With r2SCAN+rVV10, we obtain for 1T-titanium disulphide an average Bader volume per Ti atom of 8.6 Å³ and an average Bader volume per S atom of 24.6 Å³.
With r2SCAN, we obtain for TiWP2 (Imm2) an average Bader volume per Ti atom of 9.4 Å³, an average Bader volume per W atom of 15.3 Å³ and an average Bader volume per P atom of 17.1 Å³.
With r2SCAN, we obtain for Ca₅ScIn₆ (Immm) an average Bader volume per Ca atom of 15.5 Å³, an average Bader volume per Sc atom of 14.3 Å³ and an average Bader volume per In atom of 39.0 Å³.
Calculations on BaSrCdSb₂ (Cmc2₁) with r2SCAN+rVV10 yield an average Bader volume per Ba atom of 31.5 Å³, an average Bader volume per Sr atom of 20.4 Å³, an average Bader volume per Cd atom of 25.8 Å³ and an average Bader volume per Sb atom of 48.7 Å³.
With r2SCAN+rVV10, we obtain for OsCl₄F₂ (P1̄) an average Bader volume per Os atom of 11.6 Å³, an average Bader volume per Cl atom of 25.1 Å³ and an average Bader volume per F atom of 14.2 Å³.
With r2SCAN+rVV10, we obtain for Fr₄PoS (P4/mmm) an average Bader volume per Fr atom of 46.9 Å³, an average Bader volume per Po atom of 67.3 Å³ and an average Bader volume per S atom of 45.6 Å³.
With r2SCAN, we obtain for ZnGeF6 (R-3) an average Bader volume per Zn atom of 8.4 Å³, an average Bader volume per Ge atom of 5.4 Å³ and an average Bader volume per F atom of 13.4 Å³.
With r2SCAN+rVV10, we obtain for Rb3La2NdS6 (C2/m) an average Bader volume per Rb atom of 28.3 Å³, an average Bader volume per La atom of 21.5 Å³, an average Bader volume per Nd atom of 19.5 Å³ and an average Bader volume per S atom of 35.3 Å³.
Calculations on RbFeS₂ (C2/c) with r2SCAN+rVV10 yield an average Bader volume per Rb atom of 27.8 Å³, an average Bader volume per Fe atom of 11.5 Å³ and an average Bader volume per S atom of 32.5 Å³.
Calculations on AcCr(PO₄)₂ (P3̄) with r2SCAN+U yield an average Bader volume per Cr atom of 7.6 Å³, an average Bader volume per Ac atom of 20.9 Å³, an average Bader volume per P atom of 2.8 Å³ and an average Bader volume per O atom of 14.3 Å³.
Calculations on Y₂Sc₃ (I4/mmm) with r2SCAN yield an average Bader volume per Y atom of 29.9 Å³ and an average Bader volume per Sc atom of 25.6 Å³.
With r2SCAN, we obtain for CaPdGa2Al (Imm2) an average Bader volume per Ca atom of 14.2 Å³, an average Bader volume per Pd atom of 27.5 Å³, an average Bader volume per Ga atom of 21.5 Å³ and an average Bader volume per Al atom of 11.2 Å³.
Calculations on AmVSiO5 (P-1) with r2SCAN+U yield an average Bader volume per Am atom of 17.6 Å³, an average Bader volume per V atom of 7.8 Å³, an average Bader volume per Si atom of 2.8 Å³ and an average Bader volume per O atom of 13.4 Å³.
With r2SCAN, we obtain for La₈CoIrPd₂ (P2/m) an average Bader volume per La atom of 29.7 Å³, an average Bader volume per Co atom of 28.6 Å³, an average Bader volume per Ir atom of 38.1 Å³ and an average Bader volume per Pd atom of 38.2 Å³.
Calculations on Sr₃Ir₂O₇ (P2/c) with r2SCAN yield an average Bader volume per Sr atom of 16.1 Å³, an average Bader volume per Ir atom of 11.9 Å³ and an average Bader volume per O atom of 12.4 Å³.
Calculations on Ag₃Zn₁₂Ga (P4/mmm) with r2SCAN yield an average Bader volume per Ag atom of 17.8 Å³, an average Bader volume per Zn atom of 14.1 Å³ and an average Bader volume per Ga atom of 16.5 Å³.
Calculations on AcCr₃(BO₃)₄ (R32) with r2SCAN+U yield an average Bader volume per Cr atom of 7.8 Å³, an average Bader volume per Ac atom of 19.9 Å³, an average Bader volume per B atom of 1.5 Å³ and an average Bader volume per O atom of 12.9 Å³.
With r2SCAN, we obtain for Sr₂Pd₃GeSb₄ (P4̄m2) an average Bader volume per Sr atom of 20.1 Å³, an average Bader volume per Pd atom of 23.2 Å³, an average Bader volume per Ge atom of 22.6 Å³ and an average Bader volume per Sb atom of 27.5 Å³.
Calculations on Sr₂RhPd₃As₄ (P4̄m2) with r2SCAN yield an average Bader volume per Sr atom of 18.0 Å³, an average Bader volume per Rh atom of 20.1 Å³, an average Bader volume per Pd atom of 19.8 Å³ and an average Bader volume per As atom of 20.4 Å³.
Calculations on Mg₆AlSn (P4/mmm) with r2SCAN yield an average Bader volume per Mg atom of 9.9 Å³, an average Bader volume per Al atom of 57.0 Å³ and an average Bader volume per Sn atom of 55.6 Å³.
Calculations on CH5N5O6PbS (P-1) with r2SCAN+rVV10 yield an average Bader volume per Pb atom of 23.6 Å³, an average Bader volume per C atom of 6.7 Å³, an average Bader volume per N atom of 10.1 Å³, an average Bader volume per H atom of 2.9 Å³, an average Bader volume per S atom of 30.3 Å³ and an average Bader volume per O atom of 14.9 Å³.
Calculations on SrCa₃V₄O₁₂ (Pm) with r2SCAN+U yield an average Bader volume per Sr atom of 14.5 Å³, an average Bader volume per Ca atom of 11.4 Å³, an average Bader volume per V atom of 6.7 Å³ and an average Bader volume per O atom of 12.0 Å³.
With r2SCAN, we obtain for NaTeO₂Cl (P2₁/m) an average Bader volume per Na atom of 9.0 Å³, an average Bader volume per Te atom of 18.0 Å³, an average Bader volume per Cl atom of 33.4 Å³ and an average Bader volume per O atom of 15.7 Å³.
Calculations on VW (P4/nmm) with r2SCAN yield an average Bader volume per V atom of 11.4 Å³ and an average Bader volume per W atom of 17.6 Å³.
With r2SCAN, we obtain for Ti5VRu4 (P4/mmm) an average Bader volume per Ti atom of 9.8 Å³, an average Bader volume per V atom of 17.1 Å³ and an average Bader volume per Ru atom of 20.3 Å³.
Calculations on ScNi₄Sn (F4̄3m) with r2SCAN yield an average Bader volume per Sc atom of 10.1 Å³, an average Bader volume per Ni atom of 12.8 Å³ and an average Bader volume per Sn atom of 18.5 Å³.
Calculations on Sn4SF6 (Cmc21) with r2SCAN+rVV10 yield an average Bader volume per Sn atom of 23.9 Å³, an average Bader volume per S atom of 30.6 Å³ and an average Bader volume per F atom of 15.2 Å³.
Calculations on ordered LaSe₀.₂S₀.₈ (Immm) with r2SCAN+rVV10 yield an average Bader volume per La atom of 22.7 Å³, an average Bader volume per Se atom of 31.4 Å³ and an average Bader volume per S atom of 28.2 Å³.
With r2SCAN, we obtain for ZrNiSb (F4̄3m) an average Bader volume per Zr atom of 15.2 Å³, an average Bader volume per Ni atom of 15.3 Å³ and an average Bader volume per Sb atom of 26.7 Å³.
Calculations on C₆H₁₂PN₃ (R3m) with r2SCAN+rVV10 yield an average Bader volume per C atom of 7.8 Å³, an average Bader volume per H atom of 6.1 Å³, an average Bader volume per P atom of 20.9 Å³ and an average Bader volume per N atom of 10.6 Å³.
Calculations on Rh3InSnS2 (R-3m) with r2SCAN yield an average Bader volume per Rh atom of 16.8 Å³, an average Bader volume per In atom of 17.3 Å³, an average Bader volume per Sn atom of 18.9 Å³ and an average Bader volume per S atom of 18.9 Å³.
With r2SCAN+rVV10, we obtain for (C₃H₆O)(Br₂) (C2/c) an average Bader volume per C atom of 9.0 Å³, an average Bader volume per H atom of 6.7 Å³, an average Bader volume per O atom of 15.9 Å³ and an average Bader volume per Br atom of 34.7 Å³.